compound, symmetry, system, method, remark, result
Sc4Zn2Ga5, P2/m, -, r2SCAN meta-GGA, -, ρ × λ (worst axis) 20.0 ×10⁻¹⁶ Ω m²
"amorphous magnesium-gallium-zinc alloy (70 at.% Mg, 20 at.% Ga and 10 at.% Zn)", -, -, r2SCAN meta-GGA, a learned potential made the glass; this method failed its lab check, κ_tot at 600 K 21.8 W/(m·K)
ilmenite-type MgMnO3, -, at 300 kelvin, r²SCAN+U, -, a-axis lattice thermal conductivity of a single 100 nm grain 14 W/(m·K); κ_L along b in a single 100 nm grain 14 W/(m·K); κ_L along c in a single 100 nm grain 9.6 W/(m·K)
BaSr5Te6, C2/m, at 600 kelvin, r²SCAN+rVV10, -, frequency at which the normalised accumulated lattice thermal conductivity reaches 50% 49 cm⁻¹; frequency at which the normalised accumulated lattice thermal conductivity reaches 90% 84 cm⁻¹